Computed values

r2SCAN+rVV10 predicts that Sr2Sc2Sb2S (I4/mmm) has a magnetic moment of 0.20 μB per atom.
r2SCAN meta-GGA gives Mn2Fe3Co3 (Pmmm) a magnetic moment of 2.48 μB per atom.
r2SCAN meta-GGA predicts that BaCu4O4 (P4/nbm) (remark: the magnetic order is undecided) has a magnetic moment of 0.22 μB per atom.
r2SCAN meta-GGA predicts that BeSiP2 (I-42d) has a magnetic moment of 0.00 μB per atom.